Calculations on a Br(i) center in orthorhombic La2NBr2F (Ibam, #72) (Δμ at the growth limit of lowest defect ΔH_f) with r2SCAN with HSE06 band edges yield a formation energy at the VBM for charge state +1 of 3.51 eV and a formation energy at the VBM for charge state -1 of 5.96 eV.

Calculations on Mo on W's site in WMoSe4 (P-6m2) (in the growth that favours it most) with r2SCAN+rVV10 with HSE06 band edges yield a formation energy at the VBM for charge state 0 of -0.06 eV.